Calculated properties

the Bethe-Salpeter equation (on r²SCAN's bands) gives Bi8Al2CrSi9O36 [Pm] (gap: G0W0) a BSE binding energy of the lowest singlet exciton of 0.976 eV and a singlet–triplet exchange splitting of the lowest exciton of 416.3 meV.